- Y3HfN4 in Cmmm, no. 65: r²SCAN, with independent particles film's extinction coefficient k at 193 nm 1.13, film's refractive index n at 193 nm 2.46, thickness for an optical density of 3 at 193 nm 92 nm